1. InP (indium phosphide), start: r²SCAN: G₀W₀@r2SCAN smallest direct energy gap from single-shot GW with r²SCAN orbitals and eigenvalues 1.45 eV, smallest vertical gap minus band gap by single-shot GW on r2SCAN orbitals 0.00 eV; vs expt.: band gap 1.35 eV (cubic (-43m))
2. K5TiVOF12 (Cm): G₀W₀@r2SCAN smallest direct energy gap from single-shot GW with r²SCAN orbitals and eigenvalues 6.08 eV, smallest vertical gap minus band gap by single-shot GW on r2SCAN orbitals 0.02 eV